- In3Se in R-3m: DFT (PBEsol) unit cell volume (hexagonal axes) 311.3 Å³, number of atoms in the cell 12, volume per atom 25.94 Å³